1. Y2SeH4 [R-3m, rhombohedral]: r2SCAN+D3(BJ) lowest Γ-point phonon frequency excluding acoustic modes (imaginary reported as negative) 113.9 cm⁻¹, direction-averaged optical dielectric constant 7.351, directionally averaged long-wavelength refractive index 2.711
2. CaZnHgF6 [Imm2, orthorhombic]: PBEsol lowest Γ-point phonon frequency excluding acoustic modes (imaginary reported as negative) -57.30 cm⁻¹, direction-averaged optical dielectric constant 2.968, directionally averaged long-wavelength refractive index 1.723
3. Ti4Pt3NiGe4 [R3m, rhombohedral]: PET-OMat-S (machine-learned potential) lowest Γ-point phonon frequency excluding acoustic modes (imaginary reported as negative) 53.87 cm⁻¹, κ_l,avg (300 K) 12.74 W/m-K, lattice thermal conductivity perpendicular to the c axis at 300 K 14.63 W/m-K, lattice thermal conductivity parallel to c (300 K) 8.975 W/m-K, average lattice thermal conductivity of the isotopically pure crystal at 300 K 13.05 W/m-K
4. Ga2AlAs3 [I-4m2, tetragonal], at a pressure of 1 GPa: PBEsol lowest Γ-point phonon frequency excluding acoustic modes (imaginary reported as negative) 70.35 cm⁻¹, κ_l,avg (300 K) 30.98 W/m-K, lattice thermal conductivity perpendicular to the c axis at 300 K 33.44 W/m-K, average lattice thermal conductivity of the isotopically pure crystal at 300 K 31.40 W/m-K
5. CsKSe [P42/mmc]: PET-OMat-S (machine-learned potential) lowest Γ-point phonon frequency excluding acoustic modes (imaginary reported as negative) 41.30 cm⁻¹
6. Ta3NbW2 [P4/mmm, tetragonal]: HSE06 lowest Γ-point phonon frequency excluding acoustic modes (imaginary reported as negative) 53.73 cm⁻¹
7. KNaOsO4 [I-4, tetragonal]: HSE06 lowest Γ-point phonon frequency excluding acoustic modes (imaginary reported as negative) 94.69 cm⁻¹
8. ZrTiPt [P4/nmm, tetragonal]: HSE06 lowest Γ-point phonon frequency excluding acoustic modes (imaginary reported as negative) 78.21 cm⁻¹